Calculated properties

r2SCAN+rVV10 gives KNaSi<sub>8</sub> (space group P2<sub>1</sub>/c, No. 14) a computed bandgap energy of 0.11 eV. LDA (VWN) gives antifluorite dilithium telluride (space group Fm-3m, No. 225) (+1.2% [111] uniaxial strain) a computed bandgap energy of 2.33 eV. HSE06@PBE predicts that antifluorite dilithium sulfide has a computed bandgap energy of 4.32 eV. HSE06+D3 predicts that PbPtS (space group P213) has a computed bandgap energy of 0.52 eV. HSE06 predicts that CsLiMn<sub>2</sub>As<sub>2</sub> (space group P4mm, No. 99) has a computed bandgap energy of 1.38 eV. r2SCAN predicts that NaSiAsO5 (space group C2/c) has a computed bandgap energy of 3.51 eV. r2SCAN predicts that SrCdPb (space group C2/m) has a computed bandgap energy of 0.00 eV. LDA gives KNaCl<sub>2</sub> (space group P-3m1, No. 164) (-0.75% equibiaxial strain in (0001)) a computed bandgap energy of 4.95 eV. r2SCAN0 predicts that lead monosulfide (space group P6<sub>3</sub>/mmc, No. 194) (NiAs-type starting geometry) has a computed bandgap energy of 1.10 eV. In the lab, PbS (phase not stated) shows a band gap of 0.41 eV (bulk value). HSE06 predicts that Mg<sub>6</sub>GeN<sub>2</sub>Se (space group P4/mmm, No. 123) has a computed bandgap energy of 0.55 eV. GW (G0W0 from PBE) gives NaCl-type barium monoselenide (+2% equibiaxial strain in (001)) a computed bandgap energy of 3.11 eV. In the lab, unstrained BaSe (Fm-3m) shows a band gap of 3.7 eV. HSE06@PBE gives K2S (space group Fm-3m) a computed bandgap energy of 3.36 eV. PBEsol predicts that a hexagonal lanthanum sesquioxide(0001) slab (space group P-3m1, No. 164) (18.1 Å slab) has a computed bandgap energy of 3.90 eV. Experimentally, bulk La2O3 (P-3m1) has a band gap of 6.0 eV (indirect, approximate). PBE predicts that Sc<sub>2</sub>GaC<sub>2</sub> (space group I4/mmm, No. 139) has a computed bandgap energy of 0.00 eV. r2SCAN predicts that CdHgSe2 (space group P-4m2) (remark: doubtful: the gap is so narrow that the bands may be crossed or inverted) has a computed bandgap energy of 0.13 eV. HSE06 gives NaAlSiTe4 (space group I222) a computed bandgap energy of 1.20 eV.